{"compound": "Li4Mo4N7", "space_group": "R3m", "method": "r2SCAN meta-GGA", "unit cell volume (hexagonal axes, Z = 3) [Å³]": 461.7}
{"compound": "CuBe3BS5", "space_group": "C2221", "method": "r2SCAN meta-GGA", "unit cell volume (40 atoms) [Å³]": 571.6}
{"compound": "CsHg", "space_group": "Pm-3m", "method": "HSE06 hybrid DFT", "unit cell volume (Z = 1) [Å³]": 103.7}
{"compound": "TiCuBe2", "space_group": "Fm-3m", "method": "r²SCAN+rVV10", "unit cell volume [Å³]": 172.5, "number of atoms in the cell": 16}